* Li2MnTiO4 in P4122: r²SCANh mean atomic volume 9.5 Å^3/atom